First-principles data

glassy Zn17.5Si7.8Sn6.3W5.6O62.7 was studied in r2SCAN+rVV10 (remark: a learned potential made the glass; this method failed its lab check; its conductivities tend to be low), where its Allen–Feldman κ at 600 K equals 0.731 W/(m·K).
glassy Zn15.4Sn13.3In11.7O59.6 was studied in r2SCAN+rVV10 (remark: a learned potential made the glass; this method failed its lab check; its conductivities tend to be low), where its Allen–Feldman κ at 600 K equals 0.905 W/(m·K).
glassy Sn20.3Al9Zn8.3O62.4 was studied in r2SCAN+rVV10 (remark: a learned potential made the glass; this method failed its lab check; its conductivities tend to be low), where its Allen–Feldman κ at 100 K equals 0.418 W/(m·K), its Allen–Feldman κ at 150 K equals 0.571 W/(m·K), its Allen–Feldman κ at 200 K equals 0.681 W/(m·K), its Allen–Feldman κ at 250 K equals 0.760 W/(m·K), its Allen–Feldman κ at 400 K equals 0.888 W/(m·K) and its Allen–Feldman κ at 500 K equals 0.927 W/(m·K).
amorphous Si84Ba16 oxide was studied in r2SCAN+rVV10 (remark: a learned potential made the glass; this method failed its lab check; its conductivities tend to be low), where its Allen–Feldman κ at 600 K equals 0.886 W/(m·K).
glassy arsenic-sulfur (29 at.% As and 71 at.% S) was studied in r2SCAN+rVV10 (remark: a learned potential made the glass; this method failed its lab check; its conductivities tend to be low), where its Allen–Feldman κ at 600 K equals 0.178 W/(m·K).
amorphous Sb37Te55Se8 was studied in r2SCAN+rVV10 (remark: a learned potential made the glass; this method failed its lab check; its conductivities tend to be low), where its Allen–Feldman κ at 100 K equals 0.158 W/(m·K), its Allen–Feldman κ at 150 K equals 0.164 W/(m·K), its Allen–Feldman κ at 200 K equals 0.167 W/(m·K), its Allen–Feldman κ at 250 K equals 0.168 W/(m·K), its Allen–Feldman κ at 400 K equals 0.170 W/(m·K) and its Allen–Feldman κ at 500 K equals 0.170 W/(m·K).
glassy Hf13.8Al12.8Ti8.9O64.5 was studied in r2SCAN+rVV10 (remark: a learned potential made the glass; this method failed its lab check; its conductivities tend to be low), where its Allen–Feldman κ at 100 K equals 0.404 W/(m·K), its Allen–Feldman κ at 150 K equals 0.608 W/(m·K), its Allen–Feldman κ at 200 K equals 0.770 W/(m·K), its Allen–Feldman κ at 250 K equals 0.891 W/(m·K), its Allen–Feldman κ at 400 K equals 1.10 W/(m·K) and its Allen–Feldman κ at 500 K equals 1.16 W/(m·K).
Within r2SCAN+rVV10, glassy Zn25.7In13.1Ga6.3O54.9 (remark: a learned potential made the glass; this method failed its lab check; its conductivities tend to be low) is found to have an Allen–Feldman κ at 600 K of 0.866 W/(m·K).
glassy Si23B12.4O64.6 was studied in r2SCAN+rVV10 (remark: a learned potential made the glass; this method failed its lab check; its conductivities tend to be low), where its Allen–Feldman κ at 100 K equals 0.406 W/(m·K), its Allen–Feldman κ at 150 K equals 0.557 W/(m·K), its Allen–Feldman κ at 200 K equals 0.667 W/(m·K), its Allen–Feldman κ at 250 K equals 0.749 W/(m·K), its Allen–Feldman κ at 400 K equals 0.901 W/(m·K) and its Allen–Feldman κ at 500 K equals 0.960 W/(m·K).
glassy Al20P8.6Si4.6La2.5O64.3 was studied in r2SCAN+rVV10 (remark: a learned potential made the glass; this method failed its lab check; its conductivities tend to be low), where its Allen–Feldman κ at 100 K equals 0.425 W/(m·K), its Allen–Feldman κ at 150 K equals 0.610 W/(m·K), its Allen–Feldman κ at 200 K equals 0.745 W/(m·K), its Allen–Feldman κ at 250 K equals 0.844 W/(m·K), its Allen–Feldman κ at 400 K equals 1.01 W/(m·K) and its Allen–Feldman κ at 500 K equals 1.07 W/(m·K).
Within r2SCAN+rVV10, glassy Al13.1Ge10.9Zr6.9La5.5O63.6 (remark: a learned potential made the glass; this method failed its lab check; its conductivities tend to be low) is found to have an Allen–Feldman κ at 100 K of 0.415 W/(m·K), an Allen–Feldman κ at 150 K of 0.582 W/(m·K), an Allen–Feldman κ at 200 K of 0.701 W/(m·K), an Allen–Feldman κ at 250 K of 0.787 W/(m·K), an Allen–Feldman κ at 400 K of 0.929 W/(m·K) and an Allen–Feldman κ at 500 K of 0.974 W/(m·K).
glassy In26Zn8.9Sn5.7O59.3 was studied in r2SCAN+rVV10 (remark: a learned potential made the glass; this method failed its lab check; its conductivities tend to be low), where its Allen–Feldman κ at 600 K equals 0.890 W/(m·K).
Within r2SCAN+rVV10, amorphous Zr69Nb21Ge5Te5 oxide (remark: a learned potential made the glass; this method failed its lab check; its conductivities tend to be low) is found to have an Allen–Feldman κ at 600 K of 1.11 W/(m·K).
Within r2SCAN+rVV10, amorphous Bi53Pb33Ta14 oxide (remark: a learned potential made the glass; this method failed its lab check; its conductivities tend to be low) is found to have an Allen–Feldman κ at 100 K of 0.236 W/(m·K), an Allen–Feldman κ at 150 K of 0.305 W/(m·K), an Allen–Feldman κ at 200 K of 0.355 W/(m·K), an Allen–Feldman κ at 250 K of 0.389 W/(m·K), an Allen–Feldman κ at 400 K of 0.442 W/(m·K) and an Allen–Feldman κ at 500 K of 0.458 W/(m·K).
glassy silicon-carbon-oxygen (64 at.% Si, 29 at.% C and 7 at.% O, 2.610 g/cm3) was studied in r2SCAN+rVV10 (remark: a learned potential made the glass; this method failed its lab check; its conductivities tend to be low), where its Allen–Feldman κ at 600 K equals 1.00 W/(m·K).
glassy germanium-tellurium-selenium (5 at.% Ge, 10 at.% Te and 85 at.% Se) was studied in r2SCAN+rVV10 (remark: a learned potential made the glass; this method failed its lab check; its conductivities tend to be low), where its Allen–Feldman κ at 600 K equals 0.129 W/(m·K).
glassy B0.742N0.258:H (38 at.% H, 1.966 g/cm3) was studied in r2SCAN+rVV10 (remark: a learned potential made the glass; this method failed its lab check; its conductivities tend to be low), where its Allen–Feldman κ at 100 K equals 0.381 W/(m·K), its Allen–Feldman κ at 150 K equals 0.594 W/(m·K), its Allen–Feldman κ at 200 K equals 0.778 W/(m·K), its Allen–Feldman κ at 250 K equals 0.934 W/(m·K), its Allen–Feldman κ at 400 K equals 1.25 W/(m·K) and its Allen–Feldman κ at 500 K equals 1.37 W/(m·K).
Within r2SCAN+rVV10, glassy Zn24.7Ge9.4In6Sn2.6O57.4 (remark: a learned potential made the glass; this method failed its lab check; its conductivities tend to be low) is found to have an Allen–Feldman κ at 600 K of 0.798 W/(m·K).
Within r2SCAN+rVV10, glassy tin-germanium-selenium (5 at.% Sn, 19 at.% Ge and 76 at.% Se) (remark: a learned potential made the glass; this method failed its lab check; its conductivities tend to be low) is found to have an Allen–Feldman κ at 100 K of 0.122 W/(m·K), an Allen–Feldman κ at 150 K of 0.129 W/(m·K), an Allen–Feldman κ at 200 K of 0.132 W/(m·K), an Allen–Feldman κ at 250 K of 0.134 W/(m·K), an Allen–Feldman κ at 400 K of 0.136 W/(m·K) and an Allen–Feldman κ at 500 K of 0.136 W/(m·K).
Within r2SCAN+rVV10, glassy silver-silicon-sulfur (16 at.% Ag, 26 at.% Si and 58 at.% S) (remark: a learned potential made the glass; this method failed its lab check; its conductivities tend to be low) is found to have an Allen–Feldman κ at 100 K of 0.202 W/(m·K), an Allen–Feldman κ at 150 K of 0.238 W/(m·K), an Allen–Feldman κ at 200 K of 0.259 W/(m·K), an Allen–Feldman κ at 250 K of 0.273 W/(m·K), an Allen–Feldman κ at 400 K of 0.291 W/(m·K) and an Allen–Feldman κ at 500 K of 0.297 W/(m·K).
glassy Ti20.3Hf13O66.7 was studied in r2SCAN+rVV10 (remark: a learned potential made the glass; this method failed its lab check; its conductivities tend to be low), where its Allen–Feldman κ at 100 K equals 0.419 W/(m·K), its Allen–Feldman κ at 150 K equals 0.619 W/(m·K), its Allen–Feldman κ at 200 K equals 0.772 W/(m·K), its Allen–Feldman κ at 250 K equals 0.885 W/(m·K), its Allen–Feldman κ at 400 K equals 1.07 W/(m·K) and its Allen–Feldman κ at 500 K equals 1.13 W/(m·K).
glassy Hf31Zr3.1O61.3N4.6 was studied in r2SCAN+rVV10 (remark: a learned potential made the glass; this method failed its lab check; its conductivities tend to be low), where its Allen–Feldman κ at 100 K equals 0.425 W/(m·K), its Allen–Feldman κ at 150 K equals 0.585 W/(m·K), its Allen–Feldman κ at 200 K equals 0.709 W/(m·K), its Allen–Feldman κ at 250 K equals 0.800 W/(m·K), its Allen–Feldman κ at 400 K equals 0.948 W/(m·K) and its Allen–Feldman κ at 500 K equals 0.994 W/(m·K).
Within r2SCAN+rVV10, glassy silicon-arsenic-tellurium-selenium (23 at.% Si, 18 at.% As, 18 at.% Te and 41 at.% Se) (remark: a learned potential made the glass; this method failed its lab check; its conductivities tend to be low) is found to have an Allen–Feldman κ at 600 K of 0.134 W/(m·K).
amorphous La66Al34 oxynitride with 16% N was studied in r2SCAN+rVV10 (remark: a learned potential made the glass; this method failed its lab check; its conductivities tend to be low), where its Allen–Feldman κ at 100 K equals 0.395 W/(m·K), its Allen–Feldman κ at 150 K equals 0.531 W/(m·K), its Allen–Feldman κ at 200 K equals 0.624 W/(m·K), its Allen–Feldman κ at 250 K equals 0.686 W/(m·K), its Allen–Feldman κ at 400 K equals 0.779 W/(m·K) and its Allen–Feldman κ at 500 K equals 0.807 W/(m·K).